First-principles data

[r²SCAN] InAl4N5 (space group R-3m, no. 166), +1.6% biaxial strain in the (0001) plane, other dimensions held: strain energy Es = 9.508 meV atom⁻¹, ⟨σ∥⟩ (tension positive) = 10.19 GPa
[SOGGA11] Hg5Se4Te (space group R3m, no. 160), +1.5% biaxial strain in the (0001) plane: strain energy Es = 2.606 meV atom⁻¹, ⟨σ∥⟩ (tension positive) = 0.932 GPa
[optB88-vdW] zinc-blende CdTe (space group F-43m, no. 216), +4.5% shear strain between [001] and [110]: strain energy Es = 3.838 meV atom⁻¹, τ_shear = 0.747 GPa
[r²SCAN] LT-ZrMo2O8, +1.6% biaxial strain in the (001) plane, other dimensions held: strain energy Es = 3.566 meV atom⁻¹, ⟨σ∥⟩ (tension positive) = 1.786 GPa
[rev-vdW-DF2] Sn3Zr2SSe9 (space group P3m1, no. 156), -1.5% uniaxial strain along [11-20]: strain energy Es = 1.846 meV atom⁻¹, uniaxial stress σ (positive in tension) = -1.533 GPa
[rigid-ion Morse (force field)] BaZnO2 (space group P3121, no. 152), -1.6% biaxial strain in the (10-10) plane: strain energy Es = 2.773 meV atom⁻¹, ⟨σ∥⟩ (tension positive) = -1.616 GPa
[Tersoff (force field)] 4H-Ge (space group P63/mmc), +3% uniaxial strain along [0001]: strain energy Es = 9.453 meV atom⁻¹, uniaxial stress σ (positive in tension) = 4.402 GPa
[r²SCAN] SrTa2O6 (space group C2/m, no. 12), +1.2% shear strain between [100] and [010]: strain energy Es = 0.321 meV atom⁻¹, τ_shear = 0.584 GPa
[PBEsol] Mg2CuAlSe4 (space group I-42m, no. 121), +1.5% biaxial strain in the (100) plane: strain energy Es = 1.825 meV atom⁻¹, ⟨σ∥⟩ (tension positive) = 0.818 GPa
[PET-OMat-S (machine-learned potential)] mu-Nb6Co7 (space group R-3m), -1% uniaxial strain along [0001]: strain energy Es = 1.276 meV atom⁻¹, uniaxial stress σ (positive in tension) = -2.917 GPa
[MEAM (force field)] fcc Cu, +2% uniaxial strain along [001]: strain energy Es = 1.088 meV atom⁻¹, uniaxial stress σ (positive in tension) = 1.517 GPa
[MACE-MPA-0 (machine-learned potential)] gray tin (Sn), -1.2% biaxial strain in the (001) plane: strain energy Es = 1.373 meV atom⁻¹, ⟨σ∥⟩ (tension positive) = -0.516 GPa
[PET-MAD-S 1.6 (machine-learned potential)] Sr2MgPd4Sb3 (space group P-4m2, no. 115), +3.6% biaxial strain in the (100) plane, other dimensions held: strain energy Es = 31.16 meV atom⁻¹, ⟨σ∥⟩ (tension positive) = 5.696 GPa
[rev-vdW-DF2] Ge2Sb2Se5 (space group P-3m1, no. 164), -0.5% uniaxial strain along [1-100]: strain energy Es = 0.143 meV atom⁻¹, uniaxial stress σ (positive in tension) = -0.315 GPa
[PET-OMat-S (machine-learned potential)] Li2S (space group Pnma), -0.5% biaxial strain in the (100) plane: strain energy Es = 0.216 meV atom⁻¹, ⟨σ∥⟩ (tension positive) = -0.468 GPa
[MEAM (force field)] NiTi (space group P-3, no. 147), +2% biaxial strain in the (0001) plane (remark: doubtful): strain energy Es = 8.565 meV atom⁻¹, ⟨σ∥⟩ (tension positive) = 5.018 GPa
[PET-MAD-S 1.6 (machine-learned potential)] Zn4Sn3SiP8 (space group C2, no. 5), -1.2% biaxial strain in the (001) plane: strain energy Es = 2.962 meV atom⁻¹, ⟨σ∥⟩ (tension positive) = -1.847 GPa
[PBEsol] CuAlS2 (space group P63/mmc, no. 194), +2.4% uniaxial strain along [11-20]: strain energy Es = 2.966 meV atom⁻¹, uniaxial stress σ (positive in tension) = 2.219 GPa
[PBEsol] AuCl (space group I41/amd, no. 141), +1.5% biaxial strain in the (001) plane: strain energy Es = 0.643 meV atom⁻¹, ⟨σ∥⟩ (tension positive) = 0.350 GPa
[r²SCAN] cubic MgO2, -1.5% biaxial strain in the (001) plane: strain energy Es = 4.141 meV atom⁻¹, ⟨σ∥⟩ (tension positive) = -4.822 GPa
[CHGNet 0.3.0 (machine-learned potential)] W8Hg (space group I4/mmm, no. 139), +2.4% uniaxial strain along [001]: strain energy Es = 3.084 meV atom⁻¹, uniaxial stress σ (positive in tension) = 2.377 GPa
[BEEF-vdW] tetragonal PdS, -1.2% uniaxial strain along [100]: strain energy Es = 0.755 meV atom⁻¹, uniaxial stress σ (positive in tension) = -1.080 GPa
[r²SCAN] K3AlF6 (space group Fm-3m), +2% biaxial strain in the (001) plane: strain energy Es = 3.403 meV atom⁻¹, ⟨σ∥⟩ (tension positive) = 2.122 GPa
[GAM] La3YS6 (space group P3m1, no. 156), -1.5% biaxial strain in the (11-20) plane: strain energy Es = 2.768 meV atom⁻¹, ⟨σ∥⟩ (tension positive) = -0.895 GPa